Calculated properties

Crystal; Space group; System; Theory; Remark; Result
In5Sc4Ca; P4/mmm, #123; -; r²SCAN; -; "resistivity times mean free path along worst axis 46.8 ×10⁻¹⁶ Ω m²; spin polarisation of current -22 %"
CeNa2P2; P-3m1, #164; -; r²SCAN; -; "electron density of states mass 25 m_e; effective density of conduction states at 300 K 3.1e+21 per cm³; distance to the next conduction band 0.03 eV; hole mass 1.8 m_e; hole density of states mass 8.5 m_e; effective density of valence states at 300 K 6.2e+20 per cm³"
LiCuZrSe3; P21/m; -; r²SCAN; -; distance to the next valence band 0.27 eV
Hf4CO; P21/c, #14; -; the RPA on the bulk modulus (on r2SCAN's orbitals); -; bulk modulus by the RPA 191 GPa
ordered Mg0.4Hg0.2Zn0.4Se; R3m, #160; -; r²SCAN; -; hole mass (harmonic mean over directions) 0.367 m_e
Cu7Ag; Fm-3m; -; r²SCAN; -; "highest mode slope 3.9 cm-1/GPa; highest mode Gruneisen parameter 2.24; least Gruneisen parameter of modes from 50 cm-1 1.7; bulk modulus 151 GPa"
α-sodium monouranate; -; -; r²SCAN; without LO-TO splitting; top optical phonon 760 cm⁻¹
ordered In0.2Ga0.4Al0.4As; Imm2, #44; -; PET-MAD-S 1.6 (machine-learned potential); -; "lowest optical phonon at the zone centre (negative if imaginary) 52.55 cm⁻¹; mean lattice thermal conductivity at 300 K 19.62 W/(m K); mean lattice thermal conductivity at 300 K with a single isotope of each element 19.78 W/(m K)"
Hf2AlSiGe; Imm2; -; HSE; -; elastic Debye temperature 367.4 K
CdCaLi2Sb2; Pmc21, #26; -; r²SCAN; -; "electrons per atom (filled shells, Cd 4d) 10; band centre from the valence band top (filled shells, Cd 4d) -9.19 eV; electrons per atom (filled shells, Sb 5s) 1.7; band centre from the valence band top (filled shells, Sb 5s) -9.07 eV; electrons per atom (filled shells, Sb 5p) 4.8; band centre from the valence band top (filled shells, Sb 5p) -2.02 eV"
Al7YN8; Cm, #8; Zr-for-Y substitution, growth conditions giving the lowest defect formation energy; r2SCAN with HSE06 band edges; further charges may be stable; formation energy with Fermi level in mid gap -0.92 eV
Cu2CaO4; I41/a, #88; -; r²SCAN; -; "vibrational free energy (50 K) 70 meV/atom; vibrational free energy (100 K) 69 meV/atom; vibrational free energy (200 K) 61 meV/atom; vibrational free energy (298 K) 47 meV/atom; vibrational free energy (600 K) -33 meV/atom; vibrational free energy (1000 K) -194 meV/atom"
V2ScB6; P6/mmm, #191; -; SevenNet-l3i5 (machine-learned potential); -; lowest optical phonon at the zone centre (negative if imaginary) 214.6 cm⁻¹
C12H19NNiSi; P-1, #2; -; r2SCAN+rVV10; -; "bulk over shear modulus 1.89; longitudinal sound speed 3.63 km/s; transverse sound speed 2.02 km/s; mean sound speed 2.25 km/s; Debye temperature 321 K; minimum lattice thermal conductivity 0.98 W/(m K)"
ordered KMg0.5Cd0.5Sb; P-4m2, #115; -; r2SCAN+rVV10; -; "electrons per atom (filled shells, Sb 5p) 4.8; band centre from the valence band top (filled shells, Sb 5p) -1.73 eV"
CoTeO4; P2/m; -; r2SCAN+U+rVV10; -; "rms displacement at 298 K (Co, a) 0.134 Å; rms displacement at 298 K (Co, b) 0.064 Å; rms displacement at 298 K (Co, c) 0.068 Å; rms displacement at 298 K (Te, a) 0.102 Å; rms displacement at 298 K (Te, b) 0.051 Å; rms displacement at 298 K (Te, c) 0.059 Å"
PtNiSi2; P4mm, #99; -; r²SCAN; -; mean interband ε2 from 800 to 2500 nm 20
LiLaC2O6; C2/c, #15; calculated at 300 K; r²SCAN; -; "frequency below which heat is carried (50%) 55 cm-1; frequency below which heat is carried (90%) 174 cm-1"
Ba5B4O10F2; C2/c, #15; electron transport; r2SCAN + SOC; -; "highest power factor over relaxation time (300 K) 6.7 ×10¹⁰ W/(m K² s); highest power factor over relaxation time (600 K) 12 ×10¹⁰ W/(m K² s); highest power factor over relaxation time (900 K) 13 ×10¹⁰ W/(m K² s)"
PtRu2Hf3; P4/mmm, #123; -; r²SCAN; metallic, and in good metals electrons carry most of the heat; "bulk over shear modulus 2.98; longitudinal sound speed 4.42 km/s; transverse sound speed 2.13 km/s; mean sound speed 2.39 km/s; Debye temperature 275 K; minimum lattice thermal conductivity 0.72 W/(m K)"
In2VTi3N2; P3m1, #156; -; r²SCAN; -; "states at the Fermi level per eV per atom of its element (Ti 3d) 0.81; states at the Fermi level per eV per atom of its element (V 3d) 0.69; states at the Fermi level per eV per atom of its element (In 5s) 0.013; states at the Fermi level per eV per atom of its element (In 5p) 0.13; states at the Fermi level per eV per atom of its element (N 2p) 0.047"
HfEuGe2O7; C2, #5; -; r²SCAN; -; site moments (Eu) 6.66 μB
Pt3Al; I4/mcm; -; r²SCAN; -; calculated band gap with spin-orbit coupling 0.00 eV
Al3CoZr3Ge2; P-62m, #189; -; r²SCAN; -; "interband ε2 (0.5 eV) 43; interband ε2 (0.75 eV) 26; interband ε2 (1 eV) 19; interband ε2 (1.25 eV) 22; interband ε2 (1.5 eV) 26; interband ε2 (2 eV) 23"